r2SCAN predicts that the yttrium tin sulfide Y₅Sn₃S in P6₃/mcm has an absorptive part of the interband relative permittivity at 3 eV of 11 and an absorptive part of the interband relative permittivity at 5 eV of 8.8. HSE06 gives the calcium aluminum phosphide CaAl₂P₂ in P6₃/mmc an E_f of -0.9 eV per atom. r2SCAN predicts that a neutral Ga vacancy in intermetallic YPt₉Ga₂ in P4/mmm (calculated in a cell of 24 atoms) has a DOS within ~0.4 eV of EF of 0.665 states/eV per atom. r2SCAN with HSE06 band edges predicts that Cr on Mg's site in Mg6SeS5 in C2/m (site 4i at 0.26 0 0.75) has a full width at half maximum of the emission band at 300 K for hole capture at charge 0 of 0.51 eV. r2SCAN predicts that the strontium zinc aluminum germanide Sr₂Zn₃AlGe₄ in P4̄m2 has a 4d-projected local density of states at the Fermi level per eV per strontium atom of 0.11, a 3d-projected local density of states at the Fermi level per eV per zinc atom of 0.007, a 3p-projected local density of states at the Fermi level per eV per aluminum atom of 0.12, a 4s-projected local density of states at the Fermi level per eV per germanium atom of 0.035 and a 4p-projected local density of states at the Fermi level per eV per germanium atom of 0.18. r2SCAN predicts that intermetallic La₂Pd₄AgZn₃ in P4̄m2 has an abs. cross section per particle volume (small sphere in water, 400–700 nm) of 23 μm²/μm³ and an abs. cross section per particle volume (small sphere in water, 700–1350 nm) of 4.9 μm²/μm³. PET-OMAD-S (machine-learned potential) predicts that NbSi3C4 in R3m has a lowest q = 0 optical phonon frequency ν_opt (minus sign if imaginary) of 82.27 cm⁻¹. r2SCAN gives the magnesium indium antimonide Mg₅InSb₄ in P3̄m1 an E_f of -0.4 eV per atom. r2SCAN predicts that CePtSi in I41md has a mean atomic volume of 21 Å³/atom. r2SCAN+rVV10 with HSE06 band edges gives Gd replacing Li in cesium lithium scandium chloride Cs₂LiScCl₆ in R3̄m (remark: further charges may be stable) a zero-phonon line for hole capture in charge state +1 of 3.64 eV, a Franck–Condon relaxation energy on hole trapping by the +1 charge state of 0.83 eV, an avg. phonon energy (h⁺ capture at q = +1) of 33 meV, a lower bound on the Huang–Rhys factor S for hole capture in charge state +1 of 25.1 and an emission maximum assuming radiative hole capture by a center of charge +1 of 2.81 eV. r2SCAN gives the copper scandium indium oxide Cu₂ScInO₄ in P3̄m1 (calculated at 600 K) a 50% thermal conductivity accumulation frequency at 100 nm grain size of 84 cm⁻¹ and a 90% thermal conductivity accumulation frequency at 100 nm grain size of 254 cm⁻¹. r2SCAN+U and HSE06 gives the palladium vanadium oxide PdVO₄ in I4₁md a max. longitudinal piezo coefficient e of 0.48 C/m², a maximum longitudinal piezoelectric strain constant of 2.2 pC/N, a maximum shear piezoelectric charge constant of 2.7 pC/N, an unsigned hydrostatic piezo coefficient dh of 0.8 pC/N, a max. longitudinal piezo voltage constant g of 13.2 mV m/N and a largest squared thickness coupling factor of 0.3 %. r2SCAN+U predicts that Sr₁₆Mn₇HfMo₈O₄₈ in P1̄ has a mass density of 5.63 g/cc and an energy relative to competing phases of 4 meV/atom. HSE06 gives PbCdMn2Br8 in P2/m a calculated direct gap Eg^dir of 3.54 eV and a calculated band gap with SOC of 3.31 eV. r2SCAN+U predicts that the rubidium vanadium molybdenum oxide RbV₂MoO₈ in P1̄ has a calculated energy band gap of 1.1 eV. r2SCAN gives Y₃GeSe₂ in Immm a Bader volume averaged over Y sites of 16.1 Å3, a Bader volume averaged over Ge sites of 34.8 Å3 and a Bader volume averaged over Se sites of 32.3 Å3. r2SCAN predicts that intermetallic CaPtAg in Imma has a CIELAB lightness L* of 76, an a* value of 7, a CIELAB yellow-blue coordinate b* of -4 and a CIELAB chroma C* of 8. r2SCAN predicts that intermetallic Pt₆Cu₃Al in P2₁/m has a density of states at the Fermi energy including spin-orbit interaction of 0.58 per eV per atom and a spin-orbit-corrected cohesive energy E_coh of 4.96 eV per atom. MACE-MPA-0 (machine-learned potential) predicts that Cd₆OTe₅ in P3m1 has an E_f of -0.5 eV per atom. r2SCAN predicts that the intermetallic Ni₄Pb₃Sn (001) surface in Pmmn (spin polarisation off) has a surface energy of 0.9 J/m2. PBEsol predicts that the yttrium chromium nitride Y₂CrN in R3̄m (under biaxial strain of +3% in the (0001) plane) (remark: without LO-TO splitting) has an ω_max(Γ) of 337 cm⁻¹. r2SCAN+U predicts that Cr(SO₄)F in P1̄ has a maximum phonon wavenumber of 1253 cm⁻¹, a highest long-wavelength LO phonon frequency ωLO of 1240 cm⁻¹, a first moment of the normalized phonon density of states of 500 cm⁻¹, a Debye characteristic temperature from the first moment of the phonon spectrum of 959 K, a largest phonon band gap of 351 cm⁻¹ and an E_ZPE of 92.9 meV/atom. r2SCAN predicts that the scandium iron gallium carbide Sc₂Fe₂Ga₂C in C2/m has a per-atom electron population of the occupied Ga(4p) states of 2.6, a normalized first moment of the occupied Ga 4p projected density of states about EF of -2.72 eV, a per-atom electron population of the occupied C(2p) states of 3.5 and a normalized first moment of the occupied C 2p projected density of states about EF of -3.59 eV. HSE06 predicts that the silicon ditelluride (001) surface in I4̄2d (terminated by half a layer of Te, with Si beneath, from the bulk band edges) has a CBM depth below vacuum of 4.5 eV. HSEsol predicts that CsZnCoH6 in P312 has a calculated minimum direct energy gap of 3.524 eV and a hole effective mass mh* harmonically averaged over directions of 0.704 m₀. r2SCAN with spin–orbit coupling gives hole carriers in sodium zirconium fluoride Na₅Zr₂F₁₃ in C2/m (remark: The holes are so heavy that they may hop rather than move in bands, which the calculation assumes) a Seebeck coefficient α for a doping density of 1e+18/cm³ at 600 K of 827 μV/K, a Seebeck coefficient α for a doping density of 1e+19/cm³ at 600 K of 629 μV/K, a Seebeck coefficient α for a doping density of 1e+20/cm³ at 600 K of 430 μV/K and a Seebeck coefficient α for a doping density of 1e+21/cm³ at 600 K of 230 μV/K. r2SCAN predicts that intermetallic Cu₃Zn in P6̄m2 has a modulus of rigidity of 42 GPa and a Young modulus of 115 GPa. r2SCAN with HSE06 band edges predicts that Cd on S's site in CdBeS2 in I-42d has a number of unpaired electrons (q = +2) of 0.00, a number of unpaired electrons (q = +1) of 1, a number of unpaired electrons (q = 0) of 0.00, a number of unpaired electrons (q = -1) of 1 and a number of unpaired electrons (q = -2) of 0.00. r2SCAN+rVV10 gives sodium hexafluoroiridate(IV) in P3̄1m (biaxially strained by +1% in the (0001) plane, cell otherwise fixed) a net magnetic moment μ of 0.1 Bohr magnetons per atom. r2SCAN predicts that Ruddlesden-Popper Sr2ZrO4 in I4/mmm has a Zr NQCC (absolute value) of 4.98 MHz and a Zr NQR frequency ν_NQR (highest line) of 1.49 MHz. r2SCAN+rVV10 gives ordered KMg₀.₅Hg₀.₅I₃ in P1 a Mg-site Vzz of -1.34 ×10²¹ V/m², a η of the EFG at Mg of 0.49, a Mg NQCC (absolute value) of 6.44 MHz and a Mg NQR frequency ν_NQR (highest line) of 1.85 MHz. Experiment gives Fe (Im-3m) a bulk modulus of 168 GPa (293 K). r2SCAN predicts that iron in Fm3̄m (remark: doubtful) has a bulk modulus of 315 GPa.